Computed values

monoclinic KCdB₃O₆ [C2/c] was studied in r2SCAN, where its bulk over shear modulus equals 3.70, its longitudinal sound speed equals 4.34 km/s, its transverse sound speed equals 1.93 km/s, its mean sound speed equals 2.18 km/s, its Debye temperature equals 276 K and its minimum lattice thermal conductivity equals 0.83 W/(m K).
Within r2SCAN, Th2Au3Zn [Imm2] is found to have an electrons per atom (filled shells, Zn 3d) of 9.9 and a band centre from the Fermi level (filled shells, Zn 3d) of -7.64 eV.
rhombohedral MgZn₃S₂Se₂ [R3m] (uniaxially strained by -1% along [0001]) was studied in GW (G0W0@r2SCAN), where its theoretical band gap equals 3.0 eV.
Within r2SCAN, monoclinic Sc₄FeIn [C2/c] is found to have a site moments (Fe) of -2.04 μB.
Within r2SCAN+D3(BJ), tellurantimony (Sb₂Te₃) (+3.6% [112̄0]/[11̄00] shear strain) (remark: doubtful: the gap is so narrow that the bands may be crossed or inverted) is found to have a theoretical band gap of 0.1 eV. In experiments on unstrained Sb2Te3 (rhombohedral, R-3m), the band gap is 0.3 eV.
cubic Na₂LiMoF₆ [Fm3̄m] was studied in PBEsol (remark: without LO-TO splitting), where its top optical phonon equals 582 cm⁻¹.
Interstitial O in Ge(SeO3)2 [Pa-3] (in the growth that favours it most) was studied in r2SCAN with HSE06 band edges, where its formation energy with Fermi level in mid gap equals 3.11 eV.
rhombohedral YSc₂AlS₆ [R3] (for T = 300 K) was studied in r2SCAN, where its frequency below which heat is carried in 100 nm grains (50%) equals 65 cm-1 and its frequency below which heat is carried in 100 nm grains (90%) equals 190 cm-1.